CaAl2SiO6 [P-1] was studied in r²SCAN, where its theoretical direct gap Eg^dir equals 5.87 eV.

SmCrTeO6 [P-31c] was studied in r2SCAN+U, where its maximum spin polarization of the current over all directions equals 0.0 %, its maximum altermagnetic splitting ΔE_max equals 0.00 eV and its mean altermagnetic spin-splitting energy ⟨ΔE⟩ equals 0.000 eV.

Within PBE+D3(BJ), an ultrathin sheet of TiMo3S6Se2 [Cm] (number of layers: 1) is found to have a cleavage energy of 0.60 J/m^2.

Within r²SCAN, TaBeB [P-6m2] is found to have a room-temperature resistivity of 15.3 μΩ cm.

Within the Bethe-Salpeter equation (on r2SCAN's bands), Si8B2As4O25 [R3] (gap: G0W0) is found to have a lowest singlet exciton binding energy from the Bethe–Salpeter equation of 2.416 eV, an energy separation from S1 to the first bright excitonic state of 161 meV, an energy of the first non-dark singlet exciton relative to the lowest singlet of 161 meV, a total oscillator strength of the first bright excitonic transition of 0.12 per nm³, an oscillator strength of the first bright exciton along its strongest polarization direction of 0.4 per nm³ and a singlet–triplet exchange splitting of the lowest exciton of 511.5 meV.

calcium diazenide [Pa-3] was studied in r²SCAN, where its volumetric mass density equals 2.62 g cm⁻³, its E_compound − E_competing phases equals 103 meV/atom and its cohesive energy Ec equals 4.43 eV/atom.

ThAl [Cmcm] was studied in r2SCAN+rVV10, where its volumetric mass density equals 8.05 g cm⁻³, its E_compound − E_competing phases equals 25 meV/atom, its cohesive energy Ec equals 5.39 eV/atom and its D(EF) equals 0.85 per eV per atom. Experiment gives it a density of 8.111 g/cm³ (X-ray density).

Mg3SbBr3 [Pm-3m] was studied in a fit to the RPA's screening (on r2SCAN's bands), where its inverse screening radius equals 1.16 Å⁻¹.

Within PBE, NbVF6 [P-31c] is found to have a theoretical E_gap of 0.00 eV.

layered LiCoO2 [R-3m] (-1% biaxial strain in the (10-10) plane) was studied in PET-OMAD-S+D3(BJ) (machine-learned potential), where its E_strain equals 1.782 meV/atom and its average in-plane normal stress (+ tensile, − compressive) equals -3.720 GPa.

ZnAl3Sb4 [P-43m] was studied in r2SCAN+rVV10, where its theoretical E_gap equals 0.00 eV.

Within HSE06, Ba2HgO3 [P-6m2] is found to have a theoretical E_gap of 3.19 eV.